Calculated properties

- hexagonal CaCu₄Pd (P6̄m2): DFT (r2SCAN) real part of the dielectric function at 633 nm -8.4, imaginary part of the relative permittivity at 633 nm 11